Computed values

Formula; Case; Functional; Specific surface energy [J m⁻²]
rock salt CaSe; (100) surface plane, terminated by CaSe over CaSe; r2SCAN+rVV10; 0.6